First-principles data

## V6PtAs (Pm-3)
r²SCAN results
net moment: 0.00 μB per formula unit

## Al3 Co2 Mn1 (P4/mmm)
GGA-PBEsol results
remark: other calculations of this phase find no net moment
net moment: 1.81 μB per formula unit

## Ba1 Fe2 O6 Ti1 (R3)
revPBE results
net moment: 0.00 μB per formula unit

## PbSb2O6-type MnSb2O6
N12 results
remark: other calculations of this phase find no net moment
net moment: 5.00 μB per formula unit

## KFeSe2 (C2/c)
r²SCAN+rVV10 results
net moment: 0.00 μB per formula unit

## La3 O6 Y1 (R-3)
r²SCAN results
net moment: 0.00 μB per formula unit

## Cs1 F6 Tc1 (R-3m)
r²SCAN results
net moment: 2.0 μB per formula unit

## CdCr5S8 (I-4m2)
r²SCAN results
net moment: 16.00 μB per formula unit

## YTi5N4 (C2/m)
r²SCAN results
net moment: 0.00 μB per formula unit

## O8 Si1 Zr3 (I-42m)
r²SCAN results
net moment: 0.00 μB per formula unit

## Ge2 Mg1 Ni1 O6 (R3)
r²SCAN+U results
net moment: 0.00 μB per formula unit

## Co1 Ga2 Ni1 (P4/mmm)
GGA-PBEsol results
net moment: 0.62 μB per formula unit

## O6 Pt1 Sr2 Zn1 (R-3)
r²SCAN results
net moment: 2.0 μB per formula unit

## Fe1 O4 Sb1 (I4_1md)
DFT-LDA results
net moment: 0.00 μB per formula unit

## Cl4 Fr2 O2 Pu1 (C2/m)
r²SCAN+rVV10 results
net moment: 2.00 μB per formula unit

## Ca3 Mo1 O5 (C2/m)
r²SCAN results
net moment: 0.00 μB per formula unit

## Au1 Ba2 Rh3 (R-3m)
r²SCAN+rVV10 results
net moment: 0.00 μB per formula unit

## Ba2TiSnO6 (Fm-3m)
r²SCANh results
net moment: 0.00 μB per formula unit

## Cs1 Dy1 O2 (R-3m)
HSE results
remark: another spin order may be lower
net moment: 5.0 μB per formula unit

## full-Heusler Co2MnGa
GGA-PBEsol results
net moment: 4.07 μB per formula unit

## Al2 Ba1 (P6/mmm)
GGA-PBE results
net moment: 0.00 μB per formula unit

## Cu2 Ge1 Hg1 S2 Se2 (C2)
r²SCAN results
net moment: 0.00 μB per formula unit

## Nb1 Si1 V1 (P-62m)
r²SCAN results
net moment: 1.3 μB per formula unit

## Ni1 Si1 V1 (Pnma)
GGA-PBE results
net moment: 0.00 μB per formula unit